First-principles data

Ca5Li10S20Si4Sn (I222, orthorhombic) | r2SCAN+rVV10 | volume of the unit cell 1557 Å³ | number of atoms in the cell 80
indium(I) oxide (In2O) (Pn-3m, cubic) | PBE+SOC | conventional cell volume (Z = 2) 135.8 Å³ | volume per atom 22.63 Å³
Al2As3B4Sb3 (P3m1, trigonal) | HSE06 | volume of the conventional unit cell 225.7 Å³ | number of atoms in the cell 12
C4Cl3CoO4Si (R3, rhombohedral) | r2SCAN+rVV10 | volume of the unit cell (hexagonal axes, Z = 3) 717.8 Å³ | volume per atom 18.41 Å³
scandium(III) selenide (Sc2Se3) (R-3, rhombohedral) | PBEsol | unit cell volume (hexagonal axes, Z = 6) 714.2 Å³
AuLu2Mg3Pd2Y (Amm2, orthorhombic) | r2SCAN | unit-cell volume 382.6 Å³ | number of formula units Z 2
MoN2Ti (P-6m2, hexagonal) | PET-MAD-S 1.6 (machine-learned potential) | unit cell volume (Z = 1) 38.44 Å³
H3Nb2Se6Ta (Cm, monoclinic) | rVV10 | volume of the unit cell (24 atoms) 418.6 Å³ | volume per atom 17.44 Å³
Mo8Ta (I4/mmm, tetragonal) | r2SCAN+D3(BJ)-ATM | volume of the conventional unit cell 283.5 Å³ | number of atoms in the cell 18
HfSe4Te2Ti2 (C2/c, monoclinic) | rev-vdW-DF2 | cell volume 880.9 Å³ | number of formula units Z 4
Al2AsBP2 (I-4m2, tetragonal) | PET-MAD-S 1.6+D3(BJ) (machine-learned potential) | unit cell volume (12 atoms) 214.1 Å³
KAu (Pm-3m) | MS2 | conventional cell volume 60.51 Å³ | number of atoms in the cell 2 | volume per atom 30.25 Å³
antifluorite magnesium germanide (Fm-3m, cubic) | r2SCAN | conventional cell volume 256.6 Å³ | number of atoms in the cell 12 | volume per atom 21.39 Å³
CaMoO4Sc (Pnma, orthorhombic) | r2SCAN+U | cell volume V (28 atoms) 331.8 Å³
Mo2Si6W (C222, orthorhombic) | PET-OMAD-S+D3(BJ) (machine-learned potential) | unit cell volume (18 atoms) 231.0 Å³
Hf3S5Te (P3m1, trigonal) | optB88-vdW | conventional cell volume (9 atoms) 209.7 Å³
CoIr2 (Immm, orthorhombic) | PBEsol | unit cell volume 76.93 Å³ | number of formula units Z 2 | volume per atom 12.82 Å³
Cu2HgO2Se2Sr2 (I4/mmm, tetragonal) | rMS-RPBEl | cell volume V (Z = 2) 349.5 Å³ | volume per atom 19.41 Å³
AlMg3 (P63/mmc, hexagonal) | LDA | unit-cell volume 158.5 Å³ | number of formula units Z 2
potassium triselenide (K2Se3) (Cmc21, orthorhombic) | r2SCAN+rVV10 | volume of the conventional unit cell (20 atoms) 597.0 Å³
AgBiO3 (R-3) | r2SCAN+rVV10 | volume of the unit cell (hexagonal axes, Z = 6) 432.3 Å³ | volume per atom 14.41 Å³
FePtO3(OH) (P21) | r2SCAN+U | volume of the unit cell (Z = 2) 131.3 Å³
ZrO2 (Pca21) | SevenNet-l3i5 (machine-learned potential) | cell volume V (12 atoms) 141.7 Å³
Sb2SeY3 (C2/m, monoclinic) | LDA | volume of the unit cell (12 atoms) 314.2 Å³